Computed values

r2SCAN+rVV10 run on Ba6TeSe3S2 (#12) finished: elastic stiffness C46 = -5.5 GPa
r2SCAN meta-GGA run on ordered CaTa0.5Nb0.5N2 (#10) finished: elastic stiffness C11 = 418 GPa, elastic stiffness C12 = 98.5 GPa, elastic stiffness C13 = 109 GPa, elastic stiffness C22 = 428 GPa, elastic stiffness C23 = 108 GPa, elastic stiffness C33 = 404 GPa